{"formula": "F", "sg": "No. 64", "case": "at 6 gigapascals", "xc": "HSE06+D3", "d_max from F to its first coordination shell [Å]": 1.386, "relative change in volume ΔV/V_0 [%]": -28.73}